r²SCAN with HSE06 band edges gives Si(001) contacted by NbAl₃ (remark: this method failed its lab check) an electron barrier of 0.34 eV and a hole barrier of 0.78 eV. r²SCAN+rVV10 with HSE06 band edges predicts that a Co₂Si(001) (Pnma)/GaBO₃(10-14) (R-3c) stack (remark: this method failed a lab check: a barrier's change between two metals on one substrate) has an electron barrier of 2.12 eV and a hole barrier of 4.18 eV. r²SCAN with HSE06 band edges predicts that AlGaAs₂(001) contacted by WN (remark: this method failed its lab check) has an electron barrier of 0.62 eV and a hole barrier of 1.12 eV. r²SCAN+rVV10 with HSE06 band edges predicts that monolayer GaS on Pd(111) (remark: this method failed a lab check: a barrier's change between two contacts, against spectra) has an electron barrier of 1.15 eV and a hole barrier of 2.13 eV. r²SCAN+rVV10 with HSE06 band edges predicts that Rh(111)/Y₂Si₂O₇(110) (thortveitite structure) has an electron barrier of 2.83 eV. r²SCAN+rVV10 with HSE06 band edges gives Fm-3m TiC(100) on P42/mnm TiO2(100) (remark: this method failed a lab check: a barrier's change between two metals on one substrate) an electron barrier of 0.74 eV and a hole barrier of 2.63 eV. r²SCAN+rVV10 with HSE06 band edges gives an Al(100) (Fm-3m)/InGaAs₂(112) (P-4m2) [zincblende (110)] stack (remark: this method failed a lab check: a barrier's change between two metals on one substrate) an electron barrier of -0.103 eV and a hole barrier of 0.662 eV. r²SCAN+rVV10 with HSE06 band edges predicts that a HgIn(01-12) (R-3m)/Y₂O₃(110) (Ia-3) stack (remark: this method failed a lab check: a barrier's change between two metals on one substrate) has an electron barrier of 1.81 eV and a hole barrier of 3.87 eV. r²SCAN with hybrid band edges gives amorphous Lu0.6La0.4O1.5 on 4H-SiC (remark: a learned potential made the glass; this method failed a lab check: barrier for electrons) an electron barrier of 0.068 eV. r²SCAN with HSE06 band edges gives AlGaN₂(10-10) contacted by ZrN (remark: this method failed its lab check) an electron barrier of 1.35 eV and a hole barrier of 2.83 eV. r²SCAN+rVV10 with HSE06 band edges predicts that a Ho(0001) (P6₃/mmc)/SrZn₂P₂(0001) (P-3m1) stack (remark: this method failed a lab check: a barrier's change between two metals on one substrate; 4f levels left out) has an electron barrier of 0.504 eV and a hole barrier of 0.942 eV. r²SCAN+rVV10 with HSE06 band edges predicts that an Al(110) (Fm-3m)/CuI(110) (F-43m) stack (remark: this method failed a lab check: a barrier's change between two metals on one substrate) has an electron barrier of 1.86 eV and a hole barrier of 0.695 eV. r²SCAN with HSE06 band edges gives HfRh on 3C-SiC(001) (remark: this method failed its lab check) an electron barrier of 0.50 eV and a hole barrier of 1.72 eV. r²SCAN+rVV10 with HSE06 band edges gives a Co₂MnSn(100) (Fm-3m)/BaZrO₃(100) (Pm-3m) stack (remark: this method failed a lab check: a barrier's change between two metals on one substrate) an electron barrier of 1.51 eV and a hole barrier of 3.17 eV. r²SCAN with HSE06 band edges predicts that AlP(001) contacted by Ta (remark: this method failed a lab check: a barrier's change between two contacts on one III–V crystal; this method failed a lab check: a barrier's change between two nitrides or other such compounds on Si or Ge) has an electron barrier of 0.728 eV and a hole barrier of 1.53 eV. r²SCAN+rVV10 with HSE06 band edges predicts that a Zr₃AlN(010) (Cmcm)/Sr₂Ta₂O₇(010) (Cmcm) stack (remark: this method failed a lab check: a barrier's change between two metals on one substrate) has an electron barrier of -0.14 eV and a hole barrier of 4.50 eV.